Simulation summary

Ca2MnSb2 [Cmc21] by r2SCAN+rVV10 → B/G ratio 1.75, P-wave velocity V_P 3.99 km s⁻¹, transverse sound velocity 2.27 km s⁻¹, mean sound speed 2.52 km s⁻¹, Debye temperature (Θ_D) 245 K, minimum lattice thermal conductivity 0.51 W/m·K
Sr2GaWO6 [P21/c] by r2SCAN+U → rate of change of the band gap with pressure -8.9 meV/GPa, computed band gap volume deformation potential 1.59 eV, computed dE_g^dir/d ln V 1.60 eV, d ln μ/d ln V of the magnetic moment μ 0.20, hydrostatic bulk modulus 178 GPa
Sn4As3 [#166] by vdW-DF-cx → formation energy per atom -0.09 eV per atom
orthorhombic VIr, -2.4% [010] uniaxial strain by SG4 → lowest zone-center optical phonon frequency (negative if imaginary) 124.8 1/cm
YAgSe2 [P212121], holes by r2SCAN + SOC → maximum power factor per unit relaxation time (PF/τ) for Seebeck magnitudes ≥ 100 μV/K at 600 K 7.9 ×10¹⁰ W/(m K² s)
Rb2Na(O2)4 [#12] by r2SCAN → nearest-neighbour O–O distance 1.28 Å, shortest Na–O distance 2.39 Å, shortest Rb–O distance 2.92 Å
Pd3Pt3Ag2 [C2/m] by r2SCAN → Pd 4d orbital occupancy per atom 9.3, palladium 4d band centre (filled states only, Fermi level at zero) -2.36 eV, Pt 5d orbital occupancy per atom 9.0, platinum 5d band centre (filled states only, Fermi level at zero) -2.88 eV, Ag 4d orbital occupancy per atom 9.8, silver 4d band centre (filled states only, Fermi level at zero) -4.30 eV
Ti6CrCo5 [Cmmm] by r2SCAN → volume 13.3 Å^3/atom
K5AuO2Te [#123] by r2SCAN+rVV10 shifted to the HSE06 gap → RI (long-wavelength limit) 1.81, high-frequency dielectric constant 3.29, optical constant n at 589 nm 1.88, long-wavelength birefringence 0.124, birefringence (λ = 589 nm) 0.164, direct absorption onset at α = 1 μm⁻¹ 2.99 eV
FeP glass (atomic ratio Fe:P = 86:14) by r2SCAN (remark: a learned potential made the glass; some cells are partly ordered) → harmonic specific heat at 500 K 0.460 J/g·K, harmonic specific heat at 600 K 0.465 J/g·K
Nb2Pt5Al [#47] by PET-OMat-S (machine-learned potential) → formation energy per atom -0.54 eV per atom
CdZnS2 [P-4m2], Zn vacancy by HSE06 (remark: further charges may be stable) → (+2/0) transition level above the valence band 0.64 eV, (+2/0) transition level below the conduction band 1.90 eV, (0/−2) transition level above the valence band 1.07 eV, (0/−2) transition level below the conduction band 1.47 eV